r²SCAN+U+rVV10 run on NiS2O6F2 (space group P-3) finished: bulk elastic modulus = 26 GPa
MACE-MPA-0 (machine-learned potential) run on Cr₅Ga₂Hf (space group P4̄m2, #115) finished: frequency of the lowest Γ-point optical mode (negative values denote imaginary frequencies) = 105.6 cm^-1
r²SCAN run on GeNi₃ (space group I4/mmm, #139) finished: ρ × λ (worst axis) = 12.0 ×10⁻¹⁶ Ω m²
r²SCAN run on Ag₃Ca (space group R3̄m, #166) finished: energy width ΔE of the hyperbolic window = 0.00 eV, avg. Im ε_inter for λ from 800 to 2500 nm = 38
r²SCAN run on FLaO₃Se (space group P2₁/c, #14) finished: effective mass of holes at 4° to the ab-plane normal = 2.8 m_e, mh* along b = 8.4 m_e, effective hole mass along a direction 4° from the a axis = 8.8 m_e
r²SCAN+rVV10 run on Sn3Sb (space group P4/mmm) finished: average volume per atom = 28.3 Å^3/atom
HSE run on O₂ScY (space group R3̄m, #166), pressure: 12 GPa finished: average volume per atom = 15.3 Å^3/atom
r²SCAN run on Ge₂La₄Te (space group I4̄2d, #122) finished: bare plasma frequency ωpl = 1.66 eV, rms band velocity at the Fermi level = 1.90 ×10⁵ m/s, figure of merit ρ0λ = 37.8 ×10⁻¹⁶ Ω m², smallest intraband plasma frequency = 1.37 eV, Drude plasma energy (maximum over directions) = 2.13 eV, figure of merit ρλ along the optimal transport axis = 23.5 ×10⁻¹⁶ Ω m²
r²SCAN+rVV10 run on PtRhTe₃ (space group R3̄m, #166) finished: bare plasma frequency ωpl = 4.56 eV, rms band velocity at the Fermi level = 6.07 ×10⁵ m/s, figure of merit ρ0λ = 15.3 ×10⁻¹⁶ Ω m², smallest intraband plasma frequency = 3.17 eV, Drude plasma energy (maximum over directions) = 5.12 eV, figure of merit ρλ along the optimal transport axis = 12.2 ×10⁻¹⁶ Ω m²
DFT-LDA run on GaGePt(110) surface (space group F4̄3m, #216), 8.4 Å thick film (remark: doubtful: it includes the strain energy of another functional's geometry) finished: γ_surf = 1.30 J m-2
r²SCAN run on CaMg8Rh4 (space group I4/mmm) finished: bulk elastic modulus = 78 GPa
r²SCAN run on Pu2C3-type diyttrium tricarbide(211) surface, top layer Y, then C and C and, on the other side, top layer Y, then Y and C finished: mean surface excess energy per unit area = 1.21 J m-2, azimuthally averaged mean surface stress (tensile > 0) = 0.5 N/m
PET-OMat-S (machine-learned potential) run on inverse Heusler Fe2CoSi (space group F-43m), +1.5% biaxial strain in the (001) plane, other dimensions held finished: frequency of the lowest Γ-point optical mode (negative values denote imaginary frequencies) = 238.8 cm^-1
r²SCAN run on Nb₃O₂₄Y₁₁(1̄12) surface (space group P1, #1), top layer O, then 5 O, from the bulk band edges finished: surface ionization potential (IP) = 6.49 eV
r²SCAN run on AgN₄Na₃O₁₂ (space group R32, #155) finished: principal EFG component Vzz at the Na site = -0.153 ×10²¹ V/m², sodium electric field gradient (EFG) asymmetry parameter = 0.23, magnitude of CQ(Na) = 0.386 MHz, highest NQR transition frequency for Na = 0.195 MHz, principal EFG component Vzz at the Ag site = -1.56 ×10²¹ V/m², silver electric field gradient (EFG) asymmetry parameter = 0.00
DD-RSH-CAM run on MoO₁₂Y₆ (space group R3̄, #148), Yᵢ defect (remark: further charges may be stable) finished: (2+/3+) CTL above the VBM = 3.03 eV, (2+/3+) CTL below the CBM = 2.11 eV, (+/2+) CTL above the VBM = 4.17 eV, (+/2+) CTL below the CBM = 0.97 eV
r²SCAN run on BaIn₂La₂S₇ (space group Pbam, #55) finished: principal EFG component Vzz at the Ba site = 0.86 ×10²¹ V/m², barium electric field gradient (EFG) asymmetry parameter = 0.81, magnitude of CQ(Ba) = 4.93 MHz, highest NQR transition frequency for Ba = 2.72 MHz, principal EFG component Vzz at the La site = -8.32 ×10²¹ V/m², lanthanum electric field gradient (EFG) asymmetry parameter = 0.84
r²SCAN+rVV10 shifted to the HSE06 gap run on CrInS₃ (space group P2₁/m, #11) finished: n at 589 nm along the indicatrix axis 30° from the crystallographic c axis = 3.10, index of refraction at 30° to the a-axis for a wavelength of 589 nm = 3.35, nb(589 nm) = 3.43
OFR2 run on Ta3Ni (space group P4/mmm) finished: average volume per atom = 16.0 Å^3/atom
r²SCAN run on Co₇Ti₃ (space group C2/m, #12), pressure: 5 GPa finished: mean density of states in a window of roughly ±0.2 eV centred on EF = 0.862 states/eV per atom
r²SCAN+U run on AgCu₂F₄ (space group C2/c, #15) finished: magnetic moment per atom = 0.00 μB/atom
r²SCAN run on AlCdO₄Rh (space group P4₁22, #91) finished: electron effective mass mn* (density of states) = 0.43 m_e, effective density of states in the conduction band at 300 K = 7e+18 cm⁻³, gap to the next-higher conduction band = 0.25 eV, effective hole mass = 13 m_e, valence-band density-of-states effective mass = 13 m_e, effective density of states for holes at T = 300 K = 1.2e+21 cm⁻³
HSE run on LiAgSO4 (space group I-4) finished: calculated band-gap energy = 4.71 eV
r²SCAN run on BiMn₂O₆Y (space group R3, #146) finished: frequency of the lowest Γ-point optical mode (negative values denote imaginary frequencies) = 108.6 cm^-1
HSE06 + spin-orbit coupling run on ZrSnF6 (space group P2/c), electrons finished: largest ratio of power factor to scattering time at 300 K = 11 ×10¹⁰ W/(m K² s), largest ratio of power factor to scattering time at 600 K = 25 ×10¹⁰ W/(m K² s), largest ratio of power factor to scattering time at 900 K = 33 ×10¹⁰ W/(m K² s)
r²SCAN+rVV10 run on cadmium orthostannate (space group Pbam, #55), Pt(Cd) defect, 1 out of 8 (remark: doubtful: it includes the strain energy of another functional's geometry) finished: energy of substitution = 2.61 eV
r²SCAN run on Nb4AlC3 (space group P63/mmc) finished: G = 154 GPa, modulus of elasticity = 376 GPa, ν = 0.22, density ρ = 6.95 g/cc, K = 226 GPa, universal anisotropy index A^U = 0.07; vs measured: shear modulus 127 GPa (413 MAX phase), Young's modulus 306 GPa (413 MAX phase), Poisson's ratio 0.2 (413 MAX phase), density 6.98 g/cm³
r²SCAN with HSE06's shift run on amorphous Hf68Al32 oxide (remark: a learned potential made the glass) finished: calculated E_Tauc = 5.643 eV, refractive index at a wavelength of 633 nm = 1.984
optB88-vdW run on Al₂CdO₆Sn (space group P3̄m1, #164) (remark: doubtful: it includes the strain energy of another functional's geometry) finished: formation energy per atom = -2.21 eV atom⁻¹
r²SCAN run on Hf₂N₆TiZr₃ (space group C2/m, #12) finished: elastic stiffness C44 = 194 GPa, elastic stiffness C55 = 190 GPa, elastic stiffness C66 = 159 GPa, elastic stiffness C15 = -43.4 GPa, elastic stiffness C25 = 37.2 GPa, elastic stiffness C35 = -0.3 GPa
r²SCAN run on AuLi2Zn (space group F-43m) finished: mean density of states in a window of roughly ±0.2 eV centred on EF = 0.312 states/eV per atom, average vF = 9.715 10⁵ m/s, direction-averaged Drude plasma frequency = 7.624 eV, orientationally averaged ρλ figure of merit = 8.928 10⁻¹⁶ Ω m²
r²SCAN run on Ga₂La₃Rh₄Si₂ (space group Immm, #71) finished: K = 112 GPa